Calculated properties

formula  space group  system  theory  remark  calculated minimum direct energy gap [eV]
LiInAs  P-3m1  on the lattice of LiInP  PBEsol  doubtful: the gap is so narrow that the bands may be crossed or inverted  0.407